r²SCAN+SOC gives hole carriers in monoclinic Ca₂LuNbO₆ (P2₁/c) a largest ratio of power factor to scattering time at 300 K of 13 ×10¹⁰ W/(m K² s), a largest ratio of power factor to scattering time at 600 K of 16 ×10¹⁰ W/(m K² s) and a largest ratio of power factor to scattering time at 900 K of 15 ×10¹⁰ W/(m K² s).

r²SCAN+SOC gives conduction electrons in monoclinic Cu₂ZrSe₃ (C2/m) (remark: The undoped crystal's own electrons and holes change the coefficient by 10 μV/K or more up to 10¹⁸ per cm³ at 600 K and up to 10¹⁹ at 900 K, and the second set's often at heavier doping and lower temperature too. Those values hang on the gap, and on giving electrons and holes the same relaxation time. r2SCAN usually makes a gap too narrow) a largest ratio of power factor to scattering time at 300 K of 7.5 ×10¹⁰ W/(m K² s), a largest ratio of power factor to scattering time at 600 K of 17 ×10¹⁰ W/(m K² s) and a largest ratio of power factor to scattering time at 900 K of 24 ×10¹⁰ W/(m K² s).

r²SCAN+SOC predicts that conduction electrons in orthorhombic BaLaCuS₃ (Pnma) has a largest ratio of power factor to scattering time at 300 K of 4.8 ×10¹⁰ W/(m K² s), a largest ratio of power factor to scattering time at 600 K of 12 ×10¹⁰ W/(m K² s) and a largest ratio of power factor to scattering time at 900 K of 18 ×10¹⁰ W/(m K² s).

r²SCAN+SOC predicts that hole carriers in monoclinic C₆H₁₈O₈P₂Zn (C2/c) has a largest ratio of power factor to scattering time at 300 K of 21 ×10¹⁰ W/(m K² s), a largest ratio of power factor to scattering time at 600 K of 22 ×10¹⁰ W/(m K² s) and a largest ratio of power factor to scattering time at 900 K of 22 ×10¹⁰ W/(m K² s).

HSE06 gives conduction electrons in cubic HoNiSb (F-43m) a largest ratio of power factor to scattering time at 300 K of 21 ×10¹⁰ W/(m K² s), a largest ratio of power factor to scattering time at 600 K of 53 ×10¹⁰ W/(m K² s) and a largest ratio of power factor to scattering time at 900 K of 89 ×10¹⁰ W/(m K² s).

HSE06+SOC gives conduction electrons in tetragonal platinum(II) sulfide (PtS) (P4₂/m) a maximum S²σ/τ at 300 K for abs(S) ≥ 100 μV/K of 4.2 ×10¹⁰ W/(m K² s) and a maximum S²σ/τ at 600 K for abs(S) ≥ 100 μV/K of 19 ×10¹⁰ W/(m K² s).

HSE06+SOC gives holes in CaPdP2O7 (Imma) a largest ratio of power factor to scattering time at 300 K of 27 ×10¹⁰ W/(m K² s), a largest ratio of power factor to scattering time at 600 K of 37 ×10¹⁰ W/(m K² s) and a largest ratio of power factor to scattering time at 900 K of 43 ×10¹⁰ W/(m K² s).

HSE06+SOC gives hole carriers in 1:2 ordered perovskite barium calcium tantalate a largest ratio of power factor to scattering time at 300 K of 33 ×10¹⁰ W/(m K² s), a largest ratio of power factor to scattering time at 600 K of 48 ×10¹⁰ W/(m K² s) and a largest ratio of power factor to scattering time at 900 K of 54 ×10¹⁰ W/(m K² s).

r²SCAN+SOC predicts that hole carriers in monoclinic silver oxalate (AgCO₂) (P2₁/c) has a largest ratio of power factor to scattering time at 300 K of 29 ×10¹⁰ W/(m K² s), a largest ratio of power factor to scattering time at 600 K of 39 ×10¹⁰ W/(m K² s) and a largest ratio of power factor to scattering time at 900 K of 39 ×10¹⁰ W/(m K² s).

r²SCAN+SOC predicts that hole carriers in monoclinic potassium hexafluoroyttrate (remark: The holes are so heavy that they may hop rather than move in bands, which the calculation assumes) has a largest ratio of power factor to scattering time at 300 K of 4.6 ×10¹⁰ W/(m K² s), a largest ratio of power factor to scattering time at 600 K of 4.0 ×10¹⁰ W/(m K² s) and a largest ratio of power factor to scattering time at 900 K of 3.8 ×10¹⁰ W/(m K² s).

HSE06+SOC predicts that holes in MgHgSe2 (Cm) has a maximum S²σ/τ at 300 K for abs(S) ≥ 100 μV/K of 7.2 ×10¹⁰ W/(m K² s).

r²SCAN+SOC predicts that conduction electrons in alpha-tin monosulfide (Pnma) (remark: The undoped crystal's own electrons and holes change the coefficient by 10 μV/K or more up to 10¹⁸ per cm³ at 900 K, and the second set's often at heavier doping and lower temperature too. Those values hang on the gap, and on giving electrons and holes the same relaxation time. r2SCAN usually makes a gap too narrow. HSE06 gives these bands a gap of 1.17 eV) has a largest ratio of power factor to scattering time at 300 K of 15 ×10¹⁰ W/(m K² s), a largest ratio of power factor to scattering time at 600 K of 45 ×10¹⁰ W/(m K² s) and a largest ratio of power factor to scattering time at 900 K of 82 ×10¹⁰ W/(m K² s).

HSE06+SOC predicts that conduction electrons in monoclinic strontium aluminosilicate (C2/c) has a largest ratio of power factor to scattering time at 300 K of 2.9 ×10¹⁰ W/(m K² s), a largest ratio of power factor to scattering time at 600 K of 7.9 ×10¹⁰ W/(m K² s) and a largest ratio of power factor to scattering time at 900 K of 15 ×10¹⁰ W/(m K² s).

HSE06+SOC predicts that conduction electrons in hexagonal ScInO₃ (P6₃/mmc) has a largest ratio of power factor to scattering time at 300 K of 2.3 ×10¹⁰ W/(m K² s), a largest ratio of power factor to scattering time at 600 K of 6.6 ×10¹⁰ W/(m K² s) and a largest ratio of power factor to scattering time at 900 K of 12 ×10¹⁰ W/(m K² s).

HSE06+SOC predicts that electrons in CoO2H (R-3m) has a largest ratio of power factor to scattering time at 300 K of 27 ×10¹⁰ W/(m K² s), a largest ratio of power factor to scattering time at 600 K of 66 ×10¹⁰ W/(m K² s) and a largest ratio of power factor to scattering time at 900 K of 92 ×10¹⁰ W/(m K² s).

r²SCAN+SOC predicts that holes in Mg2HfTiN4 (P2/m) (remark: The undoped crystal's own electrons and holes change the coefficient by 10 μV/K or more up to 10¹⁸ per cm³ at 900 K, and the second set's often at heavier doping and lower temperature too. Those values hang on the gap, and on giving electrons and holes the same relaxation time. r2SCAN usually makes a gap too narrow. HSE06 gives these bands a gap of 1.54 eV) has a maximum S²σ/τ at 300 K for abs(S) ≥ 100 μV/K of 9.4 ×10¹⁰ W/(m K² s).

r²SCAN+SOC predicts that conduction electrons in tetragonal CuPS₃ (P4₂/mnm) (remark: The undoped crystal's own electrons and holes change the coefficient by 10 μV/K or more up to 10¹⁸ per cm³ at 900 K, and the second set's often at heavier doping and lower temperature too. Those values hang on the gap, and on giving electrons and holes the same relaxation time. r2SCAN usually makes a gap too narrow) has a largest ratio of power factor to scattering time at 300 K of 8.1 ×10¹⁰ W/(m K² s), a largest ratio of power factor to scattering time at 600 K of 14 ×10¹⁰ W/(m K² s) and a largest ratio of power factor to scattering time at 900 K of 14 ×10¹⁰ W/(m K² s).

HSE06+SOC gives holes in Bi6WO12 (R-3) a maximum S²σ/τ at 300 K for abs(S) ≥ 100 μV/K of 8.3 ×10¹⁰ W/(m K² s).

r²SCAN+SOC gives conduction electrons in beta-molybdenum trioxide a largest ratio of power factor to scattering time at 300 K of 26 ×10¹⁰ W/(m K² s), a largest ratio of power factor to scattering time at 600 K of 53 ×10¹⁰ W/(m K² s) and a largest ratio of power factor to scattering time at 900 K of 77 ×10¹⁰ W/(m K² s).

HSE06+SOC gives hole carriers in triclinic Ca₃Si₃O₈(OH)₂ (P-1) (remark: The holes are so heavy that they may hop rather than move in bands, which the calculation assumes) a largest ratio of power factor to scattering time at 300 K of 4.4 ×10¹⁰ W/(m K² s) and a largest ratio of power factor to scattering time at 600 K of 4.4 ×10¹⁰ W/(m K² s).

r²SCAN+SOC gives electrons in Ga2Te3 (Imm2) (remark: The undoped crystal's own electrons and holes change the coefficient by 10 μV/K or more up to 10¹⁸ per cm³ at 600 K and up to 10¹⁹ at 900 K, and the second set's often at heavier doping and lower temperature too. Those values hang on the gap, and on giving electrons and holes the same relaxation time. r2SCAN usually makes a gap too narrow. HSE06 gives these bands a gap of 0.92 eV) a maximum S²σ/τ at 300 K for abs(S) ≥ 100 μV/K of 14 ×10¹⁰ W/(m K² s).

HSE06+SOC gives electrons in RbSb2Se4 (P-1) a largest ratio of power factor to scattering time at 300 K of 8.5 ×10¹⁰ W/(m K² s), a largest ratio of power factor to scattering time at 600 K of 21 ×10¹⁰ W/(m K² s) and a largest ratio of power factor to scattering time at 900 K of 34 ×10¹⁰ W/(m K² s).

HSE06+SOC gives hole carriers in tetragonal AgIn₅Te₈ (P-42m) a maximum S²σ/τ at 300 K for abs(S) ≥ 100 μV/K of 14 ×10¹⁰ W/(m K² s).

HSE06+SOC predicts that holes in CaGeF6 (R-3) (remark: The holes are so heavy that they may hop rather than move in bands, which the calculation assumes) has a largest ratio of power factor to scattering time at 300 K of 6.0 ×10¹⁰ W/(m K² s), a largest ratio of power factor to scattering time at 600 K of 6.3 ×10¹⁰ W/(m K² s) and a largest ratio of power factor to scattering time at 900 K of 5.8 ×10¹⁰ W/(m K² s).

r²SCAN+SOC gives electrons in La2(CN2)NCl (Cmmm) a maximum S²σ/τ at 300 K for abs(S) ≥ 100 μV/K of 4.7 ×10¹⁰ W/(m K² s).

HSE06+SOC predicts that conduction electrons in cubic scandium fluoride (ScF₃) (Pm-3m) has a largest ratio of power factor to scattering time at 300 K of 40 ×10¹⁰ W/(m K² s), a largest ratio of power factor to scattering time at 600 K of 75 ×10¹⁰ W/(m K² s) and a largest ratio of power factor to scattering time at 900 K of 97 ×10¹⁰ W/(m K² s).

r²SCAN+SOC predicts that conduction electrons in monoclinic Cu₂ZnSiSe₂S₂ (C2) has a maximum S²σ/τ at 300 K for abs(S) ≥ 100 μV/K of 1.7 ×10¹⁰ W/(m K² s) and a maximum S²σ/τ at 600 K for abs(S) ≥ 100 μV/K of 6.1 ×10¹⁰ W/(m K² s).

HSE06+SOC gives hole carriers in tolovkite (IrSbS) a largest ratio of power factor to scattering time at 300 K of 16 ×10¹⁰ W/(m K² s), a largest ratio of power factor to scattering time at 600 K of 39 ×10¹⁰ W/(m K² s) and a largest ratio of power factor to scattering time at 900 K of 55 ×10¹⁰ W/(m K² s).

r²SCAN+SOC gives holes in K2UGeO6 (P42/m) a largest ratio of power factor to scattering time at 300 K of 5.7 ×10¹⁰ W/(m K² s), a largest ratio of power factor to scattering time at 600 K of 9.0 ×10¹⁰ W/(m K² s) and a largest ratio of power factor to scattering time at 900 K of 8.9 ×10¹⁰ W/(m K² s).

r²SCAN+SOC gives electrons in Zn(NH3)CO3 (Pna21) a largest ratio of power factor to scattering time at 600 K of 9.1 ×10¹⁰ W/(m K² s) and a largest ratio of power factor to scattering time at 900 K of 17 ×10¹⁰ W/(m K² s).

r²SCAN+SOC predicts that hole carriers in cubic In₃AlSb₄ (P-43m) (remark: The undoped crystal's own electrons and holes change the coefficient by 10 μV/K or more up to 10¹⁸ per cm³ at 600 K and up to 10¹⁹ at 900 K, and the second set's often at heavier doping and lower temperature too. Those values, of which some even have their sign reversed, hang on the gap, and on giving electrons and holes the same relaxation time. r2SCAN usually makes a gap too narrow. HSE06 gives these bands a gap of 0.60 eV) has a maximum S²σ/τ at 600 K for abs(S) ≥ 100 μV/K of 15 ×10¹⁰ W/(m K² s) and a maximum S²σ/τ at 900 K for abs(S) ≥ 100 μV/K of 34 ×10¹⁰ W/(m K² s).

r²SCAN+SOC gives conduction electrons in orthorhombic BaSbF₅ (Pbcm) a largest ratio of power factor to scattering time at 300 K of 9.4 ×10¹⁰ W/(m K² s), a largest ratio of power factor to scattering time at 600 K of 24 ×10¹⁰ W/(m K² s) and a largest ratio of power factor to scattering time at 900 K of 33 ×10¹⁰ W/(m K² s).